We ran r2SCAN on Al4AuCoY2 [Amm2, orthorhombic] and found that its colour CIELAB (L*) is 78, its colour CIELAB (a*) is 3, its colour CIELAB (b*) is 2 and its colour CIELAB (C*) is 3.